First-principles data

1. AuInHfO5 (P2_1, monoclinic): DFT (r2SCAN) density 9.40 g/cm³, energy above competing phases 28 meV/atom, cohesive energy 5.33 eV/atom
2. AuHg2BSe4 (I-4, tetragonal): DFT (r2SCAN) density 8.005 g/cm³, mean distance to the nearest neighbour 2.301 Å, lattice constant a 5.830 Å, lattice constant c 11.29 Å, mean distance from the Au site to its 4 nearest neighbours 2.593 Å
3. ordered Hf2Te0.5S0.5 (P-3m1, trigonal): DFT (r2SCAN) density 11.37 g/cm³, energy above competing phases 76 meV/atom, cohesive energy 5.96 eV/atom, states at Fermi level 0.33 per eV per atom
4. LiPrO2 (P2_1/c, monoclinic): hybrid DFT (HSE06) density 5.91 g/cm³, energy above competing phases 10 meV/atom
5. hexagonal YGaO3 (P6_3cm, hexagonal): DFT (r2SCAN) density 5.57 g/cm³, energy above competing phases 35 meV/atom, cohesive energy 6.06 eV/atom
6. Bi3Sb2Br2 (R-3m): r2SCAN+D4 density 7.40 g/cm³, energy above competing phases 132 meV/atom, states at Fermi level 0.72 per eV per atom
7. Tm10In3Bi3 (P-62m, hexagonal): DFT (r2SCAN) density 10.02 g/cm³, energy above competing phases -21 meV/atom, states at Fermi level 0.43 per eV per atom
8. GaPO4 (R-3): DFT (r2SCAN) density 1.94 g/cm³; vs observed: GaPO4 (trigonal, P3121): density = 3.567 g/cm³
9. VFe5 (Cmmm): DFT (r2SCAN) (remark: doubtful) density 7.696 g/cm³, mean distance to the nearest neighbour 2.476 Å, lattice constant a 2.930 Å, lattice constant b 12.08 Å, lattice constant c 4.026 Å, mean distance from the Fe site to its 12 nearest neighbours 2.608 Å
10. zinc gallium oxide glass (Zn0.74Ga0.26O1.13): r2SCAN+rVV10 (remark: a learned potential made the glass) density 5.42 g/cm³
11. Na6HgBi5 (Cmmm, orthorhombic): DFT (r2SCAN) density 6.89 g/cm³, energy above competing phases 18 meV/atom, cohesive energy 1.89 eV/atom, states at Fermi level 0.36 per eV per atom
12. Mg2Ir2Be (P4/mbm, tetragonal): DFT (r2SCAN) density 9.75 g/cm³, energy above competing phases 73 meV/atom, cohesive energy 4.70 eV/atom, states at Fermi level 0.41 per eV per atom
13. Ti3PdPt2In3 (P-6, hexagonal): DFT (r2SCAN) density 10.32 g/cm³, mean distance to the nearest neighbour 2.735 Å, lattice constant a 7.607 Å, lattice constant c 3.162 Å, mean distance from Pd to its 11 nearest neighbours 2.889 Å, mean distance from Pt to its 11 nearest neighbours 2.851 Å
14. spinel MgAl2Se4: r2SCAN+rVV10 density 4.24 g/cm³, cohesive energy 3.99 eV/atom
15. glassy Ni7B3: DFT (r2SCAN) (remark: a learned potential made the glass) density 8.061 g/cm³, mean coordination 11.723, mean bond length 2.330 Å, formation energy -0.151 eV/atom
16. Al-Ti-O glass (cation ratio Al:Ti = 79:21): r2SCAN+rVV10 (remark: a learned potential made the glass) density 3.378 g/cm³, Young's modulus 152.450 GPa, mean coordination of the cations 4.890, mean bond length 1.847 Å, formation energy -3.240 eV/atom